| Crystal | Space group | Theory | Result |
|---|---|---|---|
| As1 Cu3 S2 Se2 | Fmm2, orthorhombic | r2SCAN | interband imaginary permittivity ε″ at 3 eV 9.1; interband imaginary permittivity ε″ at 5 eV 5.5 |
| Pd1 Rh3 Sb2 | Pmc2₁, orthorhombic | r2SCAN | real part of the dielectric constant at a wavelength of 633 nm -0.63; imaginary part of the dielectric constant at a wavelength of 633 nm 21 |